DFT results

[r2SCAN] clinopyroxene ZnSiO3 [C2/c, #15], for T = 600 K: median group velocity of heat-carrying phonons along the direction of lowest thermal conductivity = 2.2 km s⁻¹, median heat-carrier lifetime in the least thermally conductive direction = 1.8 ps
[r²SCAN+U+rVV10] CdI2-type CoO2, for T = 300 K: median speed of heat-carrying phonons along the highest-κ direction = 4.3 km s⁻¹, median phonon lifetime (heat-carrying modes, κ_max direction) = 18 ps
[r²SCAN+rVV10] Ca3AlSb3 [Pnma, #62], for T = 600 K: median group velocity of heat-carrying phonons along the direction of lowest thermal conductivity = 1.7 km s⁻¹, median heat-carrier lifetime in the least thermally conductive direction = 7.5 ps
[r²SCAN+rVV10] Nb4SiTe4 [Pbam], at 300 K: median speed of heat-carrying phonons along the highest-κ direction = 2.2 km s⁻¹, median phonon lifetime (heat-carrying modes, κ_max direction) = 29 ps
[r2SCAN] Ag2Sc2TiS6 [P-31m], at 300 K: median speed of heat-carrying phonons along the highest-κ direction = 2.0 km s⁻¹, median phonon lifetime (heat-carrying modes, κ_max direction) = 0.69 ps
[r2SCAN] α-Dy2S3, for T = 300 K: median speed of heat-carrying phonons along the highest-κ direction = 1.6 km s⁻¹, median phonon lifetime (heat-carrying modes, κ_max direction) = 7.1 ps
[r²SCAN+rVV10] Hf2TeS6 [C2/m, #12], for T = 300 K: median speed of heat-carrying phonons along the highest-κ direction = 2.7 km s⁻¹, median phonon lifetime (heat-carrying modes, κ_max direction) = 24 ps
[r2SCAN] CaSnTeO6 [P312, #149], for T = 300 K: median group velocity of heat-carrying phonons along the direction of lowest thermal conductivity = 1.6 km s⁻¹, median heat-carrier lifetime in the least thermally conductive direction = 16 ps